DFT results

When a nitrogen dopant on an oxygen site in orthorhombic TiBaO3 in C2221 (site 8c at 0.25 0.08 0.08, in the growth that favours it most) is calculated with r2SCAN with HSE06 band edges (remark: further charges may be stable), the formation energy with Fermi level at valence band top (charge +1) is 0.77 eV, the formation energy with Fermi level at valence band top (charge 0) is 2.14 eV and the formation energy with Fermi level at valence band top (charge -1) is 3.55 eV. We ran r2SCAN with HSE06 band edges on a cobalt dopant on a magnesium site in monoclinic ZnMg5O6 in C2/m (site 2a at 0 0 0, in the growth that favours it most) (remark: further charges may be stable) and found that its formation energy with Fermi level at valence band top (charge +2) is -2.65 eV, its formation energy with Fermi level at valence band top (charge +1) is -1.91 eV, its formation energy with Fermi level at valence band top (charge 0) is 0.43 eV and its formation energy with Fermi level at valence band top (charge -1) is 4.88 eV. We ran r2SCAN+rVV10 with HSE06 band edges on a lanthanum dopant on a germanium site in α-GeTe in R3m (in the growth that favours it most) (remark: further charges may be stable) and found that its formation energy with Fermi level at valence band top (charge +1) is 1.31 eV and its formation energy with Fermi level at valence band top (charge 0) is 2.04 eV. When antisite zinc on the tungsten sublattice in monoclinic WZn2O4 in C2/c (in the growth that favours it most) is calculated with r2SCAN with HSE06 band edges (remark: further charges may be stable), the formation energy with Fermi level at valence band top (charge 0) is 2.43 eV, the formation energy with Fermi level at valence band top (charge -1) is 3.66 eV and the formation energy with Fermi level at valence band top (charge -2) is 4.85 eV.